First-principles data

La3AuO6 (P2/m) by r²SCAN -> net moment 0.00 μB/formula unit
Ti3WN6 (P-1) by r²SCAN -> net moment 0.00 μB/formula unit
AgMn2InTe4 (I-42m) by PBEsol+U -> net moment 0.00 μB/formula unit
NiCuSb (P63/mmc) by r²SCAN -> net moment 0.00 μB/formula unit